crystal, space group, functional, result
BaRhPt intermetallic, "Imma, orthorhombic", DFT (r2SCAN), modulus of elasticity in shear 47.9 GPa; tensile modulus 126 GPa; Poisson's ratio 0.31; density 11.7 g/cm³; bulk modulus 113 GPa; A_U 0.18
CsPuO4 (cesium plutonium oxide), "P21/c, monoclinic", DFT (r2SCAN), modulus of elasticity in shear 23 GPa; tensile modulus 59 GPa
PrY3S6 (praseodymium yttrium sulfide), "P21/m, monoclinic", DFT (r2SCAN), modulus of elasticity in shear 35.8 GPa; tensile modulus 92.8 GPa; Poisson's ratio 0.30; density 4.16 g/cm³; bulk modulus 75.3 GPa; A_U 0.25
BaSr2Hf2O7, I4/mmm, DFT (r2SCAN), modulus of elasticity in shear 86.7 GPa; tensile modulus 217 GPa; Poisson's ratio 0.25; density 7.21 g/cm³; bulk modulus 145 GPa; A_U 0.17
CrMn3Ga2C2 (chromium manganese gallium carbide), "P3m1, trigonal", DFT (r2SCAN), modulus of elasticity in shear 94.4 GPa; tensile modulus 231 GPa; Poisson's ratio 0.23; density 6.90 g/cm³; bulk modulus 139 GPa; A_U 0.06
BaRh3Cu2, P6/mmm, DFT (r2SCAN), modulus of elasticity in shear 50.0 GPa; tensile modulus 132 GPa; Poisson's ratio 0.32; density 9.14 g/cm³; bulk modulus 125 GPa; A_U 0.12
CaAu(SeO3)2, C2/c, DFT (r2SCAN), modulus of elasticity in shear 18.4 GPa; tensile modulus 49.4 GPa; Poisson's ratio 0.34; density 5.32 g/cm³; bulk modulus 47.1 GPa; A_U 1.6
UV2O6 (uranium vanadium oxide), "P-31m, trigonal", r²SCAN+U, modulus of elasticity in shear 77.3 GPa; tensile modulus 207 GPa; Poisson's ratio 0.34; density 7.04 g/cm³; bulk modulus 213 GPa; A_U 0.35